Computed values

We ran DFT-r2SCAN on Ru5Pt (No. 65) and found that its cell volume V (12 atoms) is 165.6 Å³. When BaHf2Se4 (No. 10) is calculated with r²SCAN+rVV10, the cell volume V is 191.2 Å³ and the number of atoms in the cell is 7. When LuAuGe (No. 186) is calculated with MS2, the cell volume V is 116.1 Å³ and the number of atoms in the cell is 6. When orthorhombic BaCl2 (Pnma) is calculated with PET-OMat-S (machine-learned potential), the cell volume V is 369.5 Å³ and the number of atoms in the cell is 12. When CaGa6 (No. 221) is calculated with DFT-PBEsol, the cell volume V (7 atoms) is 204.9 Å³ and the volume per atom is 29.28 Å³. When InS (Pnnm) is calculated with vdW-DF2, the cell volume V (Z = 4) is 225.4 Å³. We ran PET-MAD-S 1.6 (machine-learned potential) on Sn3SeTe2 (No. 164) and found that its cell volume V (6 atoms) is 184.7 Å³. When B19 TiAu martensite is calculated with DFT-PBEsol, the cell volume V (Z = 2) is 64.94 Å³. We ran r²SCAN+rVV10 on W2CuPt (No. 47) and found that its cell volume V (4 atoms) is 57.60 Å³. We ran r²SCAN+U on Lu5Cu3O12 (P1) and found that its cell volume V is 744.0 Å³ and its number of atoms in the cell is 60. We ran DFT-PBEsol on VTi5ZrN7 (No. 160) and found that its cell volume V (hexagonal axes) is 399.6 Å³ and its number of atoms in the cell is 42. When AuPO4 (No. 82) is calculated with PET-MAD-S 1.6 (machine-learned potential), the cell volume V is 148.4 Å³ and the number of atoms in the cell is 12.